Simulation summary

1. Sr2Ba7 (P-62m): r2SCAN density 3.27 g/cm³
2. ordered Mg2.5Zn2.5Rh (C2/m): r2SCAN formation energy -0.27 eV/atom
3. W2BiErO9 (Pnma): r2SCAN field gradient Vzz (Bi) -39.0 ×10²¹ V/m², field gradient's asymmetry (Bi) 0.45, quadrupole coupling size (Bi) 398 MHz, highest NQR line (Bi) 65.3 MHz
4. AlZnPtPd (F-43m): r2SCAN plasma frequency 8.09 eV, rms Fermi velocity 10.1 ×10⁵ m/s, resistivity times mean free path 7.79 ×10⁻¹⁶ Ω m²